| Compound | Symmetry | Method | Result |
|---|---|---|---|
| Ga4NAs2P | R3m | DFT (r2SCAN) | unit cell volume (hexagonal axes) 461.1 Å³; number of formula units Z 3 |
| FeSbO4 (iron(III) antimonate) | P-421m, tetragonal | hybrid DFT (HSE06) | unit cell volume 132.0 Å³; number of formula units Z 2 |
| gallium aluminum arsenide (GaAl3As4) | Cm, monoclinic | AM05 | unit cell volume 372.6 Å³; number of formula units Z 2 |
| SrV2O6 (strontium metavanadate) | C2/m, monoclinic | SevenNet-l3i5 (machine-learned potential) | volume of the unit cell (18 atoms) 244.2 Å³; volume per atom 13.57 Å³ |
| hafnium zirconium nitride (HfZr2N) | Cmc21, orthorhombic | DFT (r2SCAN) | unit cell volume 286.1 Å³; number of atoms in the cell 16 |
| AlBPSb | P3m1 | PET-OMAD-S (machine-learned potential) | cell volume V 76.76 Å³; number of formula units Z 1; volume per atom 19.19 Å³ |
| PtTeI | Pmmn | r²SCAN+rVV10 | volume of the conventional unit cell 172.7 Å³; number of atoms in the cell 6 |
| Si7Ge | P-43m, cubic | DFT (PBEsol) | unit cell volume 162.8 Å³; number of formula units Z 1 |
| Nb (niobium metal) | Im-3m, cubic | DFT (PBE) | conventional cell volume (2 atoms) 36.32 Å³; volume per atom 18.16 Å³ |
| zinc-blende aluminium nitride | - | DFT (LDA) | volume of the unit cell (8 atoms) 81.34 Å³ |
| intermetallic Zr2Cd3Ga | Fmmm, orthorhombic | DFT (r2SCAN) | conventional cell volume 977.3 Å³; number of atoms in the cell 48 |
| Sr4SnGeO8 | C2/m | DFT (PBEsol) | unit cell volume 384.7 Å³; number of formula units Z 2 |
| intermetallic YZn3 | Pnma, orthorhombic | DFT (r2SCAN) | cell volume 288.5 Å³; number of formula units Z 4 |
| intermetallic YNiAgZn | R3m, rhombohedral | hybrid DFT (HSE06) | unit cell volume (hexagonal axes) 222.4 Å³; number of atoms in the cell 12 |
| intermetallic Sc4Ga3Sn | Imm2, orthorhombic | DFT (r2SCAN) | volume of the conventional unit cell 334.2 Å³; number of atoms in the cell 16 |
| C4H6BF4LiO2 | P212121, orthorhombic | r²SCAN+rVV10 | cell volume (72 atoms) 685.4 Å³ |
| BaPb2V6O18 | C2 | N12 | conventional cell volume 818.1 Å³; number of formula units Z 2 |
| rhodium zinc germanide (RhZnGe) | Pnma, orthorhombic | DFT (r2SCAN) | cell volume V 177.1 Å³; number of formula units Z 4 |
| Ge2TeSe4S2 | C2 | r²SCAN+rVV10 | unit-cell volume 431.6 Å³; number of formula units Z 2; volume per atom 23.98 Å³ |
| yttrium germanide (YGe2) | Fddd, orthorhombic | DFT (PBEsol) | unit cell volume 507.0 Å³; number of atoms in the cell 24; volume per atom 21.13 Å³ |
| In2Au4SbBi | Fmmm, orthorhombic | DFT (r2SCAN) | unit cell volume 759.2 Å³; number of formula units Z 4 |
| intermetallic NiCuGaAl | F-43m, cubic | PET-OMat-S (machine-learned potential) | volume of the conventional unit cell (Z = 4) 203.0 Å³; volume per atom 12.69 Å³ |
| Al2SbP | P-4m2, tetragonal | PET-OMat-S (machine-learned potential) | cell volume 100.8 Å³; number of atoms in the cell 4 |
| silver platinum gold oxide (AgPtAuO2) | C2/m, monoclinic | DFT (r2SCAN) | unit cell volume (Z = 16) 1134 Å³ |
| scandium aluminum indium nitride (Sc3AlIn2N6) | C2/m, monoclinic | vdW-DF2 | unit cell volume (Z = 2) 295.8 Å³; volume per atom 12.33 Å³ |
| intermetallic Hf5Al4 | P63/mcm, hexagonal | r²SCAN+SOC | cell volume V 343.0 Å³; number of atoms in the cell 18; volume per atom 19.06 Å³ |
| BaSrSTe | R3m, rhombohedral | DFT (PBEsol) | unit-cell volume (hexagonal axes, 12 atoms) 404.0 Å³ |
| barium magnesium sulfide (BaMgS2) | Cmcm, orthorhombic | DFT (PBEsol) | volume of the unit cell (16 atoms) 408.2 Å³ |
| magnesium manganese oxide (Mg2Mn3O8) | C2/m, monoclinic | DFT (r2SCAN) | unit cell volume 261.0 Å³; number of atoms in the cell 26 |
| titanium iron aluminum carbide (TiFeAlC) | P4/nmm, tetragonal | DFT (r2SCAN) | volume of the unit cell 93.84 Å³; number of formula units Z 2; volume per atom 11.73 Å³ |
| Sc3Te2Se | P-3m1, trigonal | MS1 | unit cell volume (Z = 1) 143.4 Å³; volume per atom 23.90 Å³ |
| yttrium scandium indium nitride (YSc2InN4) | Pmmm, orthorhombic | PET-OMAD-S (machine-learned potential) | unit-cell volume (Z = 1) 98.66 Å³ |